cubic ZnSe(110) with a rhombohedral MoS2(0001) overlayer / r2SCAN+rVV10 / work of separation 0.24 J/m² / shortest distance across 3.44 Å / interface dipole 0.05 eV